First-principles data

Aurivillius-phase La2Bi2Ti3O12 / r2SCAN meta-GGA / crystal density 7.12 g cm⁻³ / energy above the lowest-energy combination of other phases 2 meV/atom / atomization energy per atom 6.17 eV/atom
BaPbZr2O6 [R3] / r2SCAN meta-GGA / crystal density 7.01 g cm⁻³ / energy above the lowest-energy combination of other phases 23 meV/atom / atomization energy per atom 6.48 eV/atom
SrGa2 [P6/mmm] / DFT (PBE) / crystal density 4.77 g cm⁻³ / energy above the lowest-energy combination of other phases -27 meV/atom / atomization energy per atom 2.79 eV/atom / electronic DOS g(EF) 0.45 per eV per atom
Zr2Te3I [P-3m1] / r²SCAN+rVV10 / crystal density 6.16 g cm⁻³ / energy above the lowest-energy combination of other phases 39 meV/atom / atomization energy per atom 4.53 eV/atom / electronic DOS g(EF) 0.41 per eV per atom
Na3GdBr6 [P21/c] / r²SCAN+rVV10 / crystal density 4.05 g cm⁻³ / energy above the lowest-energy combination of other phases 19 meV/atom / atomization energy per atom 3.57 eV/atom
AgZnF3 [P4/mmm] / r²SCAN+U / crystal density 6.23 g cm⁻³
Co2VO4 [I41/amd] / r²SCAN+U / crystal density 5.27 g cm⁻³
Ti5MoCuGe [Pmm2] / DFT (PBEsol) / crystal density 6.52 g cm⁻³ / electronic DOS g(EF) 1.06 per eV per atom
BaYTe2 [P63/mmc] / r2SCAN meta-GGA / crystal density 5.66 g cm⁻³ / energy above the lowest-energy combination of other phases 50 meV/atom / atomization energy per atom 4.46 eV/atom / electronic DOS g(EF) 0.51 per eV per atom
La4Os3 [I-43d] / DFT (PBE) / crystal density 10.48 g cm⁻³ / energy above the lowest-energy combination of other phases 291 meV/atom / atomization energy per atom 5.86 eV/atom
CsRb2LuF6 [Fm-3m] / r2SCAN meta-GGA / crystal density 4.21 g cm⁻³ / energy above the lowest-energy combination of other phases 105 meV/atom / atomization energy per atom 4.63 eV/atom
antiperovskite Ca3PbO [Pm-3m] / DFT (PBE) / crystal density 4.93 g cm⁻³ / atomization energy per atom 3.91 eV/atom / electronic DOS g(EF) 0.01 per eV per atom
NaLiHgO2 [P4/nmm] / r2SCAN meta-GGA / crystal density 5.96 g cm⁻³ / atomization energy per atom 3.10 eV/atom
Cr3Si-type Mo3Sn / DFT (PBE) / crystal density 10.08 g cm⁻³ / energy above the lowest-energy combination of other phases 65 meV/atom / atomization energy per atom 5.46 eV/atom / electronic DOS g(EF) 0.60 per eV per atom
Sr2ZnWN4 [I-4] / r2SCAN meta-GGA / crystal density 6.36 g cm⁻³ / atomization energy per atom 4.89 eV/atom
TiBeGe [P63/mmc] / r2SCAN meta-GGA / crystal density 5.40 g cm⁻³ / atomization energy per atom 4.58 eV/atom / electronic DOS g(EF) 0.22 per eV per atom